* HBO$_{2}$ (Cc, #9): r2SCAN0 volume of the conventional unit cell (16 atoms) 109.0 Å³, volume per atom 6.810 Å³
* NaBi(IO$_{3}$)$_{4}$ (Cc, #9): r2SCAN+rVV10 volume of the conventional unit cell 2203 Å³, number of atoms in the cell 144
* FeIn$_{2}$ (Fddd, #70): DFT (PBEsol) (remark: not the ground state) volume of the conventional unit cell 439.1 Å³, number of formula units Z 8, volume per atom 18.30 Å³
* WP (I4$_{1}$md, #109): rev-vdW-DF2 volume of the conventional unit cell (8 atoms) 116.7 Å³
* fluorite-type CoSi$_{2}$ (Fm$\bar{3}$m, #225): PET-OMat-S (machine-learned potential) volume of the conventional unit cell 153.7 Å³, number of atoms in the cell 12
* BaRu2Cd (R-3m): r2SCAN meta-GGA volume of the conventional unit cell (hexagonal axes, Z = 3) 313.8 Å³
* LiClO4 (Pnma): HSE06 hybrid DFT volume of the conventional unit cell (Z = 4) 294.5 Å³
* SrO$_{4}$ (P2/m, #10): DFT-LDA volume of the conventional unit cell (Z = 1) 68.18 Å³
* RaSnCl$_{3}$F$_{3}$ (P1, #1): r2SCAN meta-GGA volume of the conventional unit cell 196.2 Å³, number of formula units Z 1
* LiH$_{2}$AsO$_{4}$ (Pna2$_{1}$, #33): r2SCAN+D4 volume of the conventional unit cell (Z = 4) 354.2 Å³
* MgPd3 (Cmmm): DFT (PBE) volume of the conventional unit cell 124.8 Å³, number of formula units Z 2
* YCuO$_{2}$ (C2/m, #12): HSE06 hybrid DFT volume of the conventional unit cell (8 atoms) 122.6 Å³